[DFT (r2SCAN)] zinc-blende ZnSe: unit cell volume (8 atoms) = 181.8 Å³
[PET-OMat-S+D3(BJ) (machine-learned potential)] Y2CSe (R3m): volume of the conventional unit cell (hexagonal axes, 12 atoms) = 236.6 Å³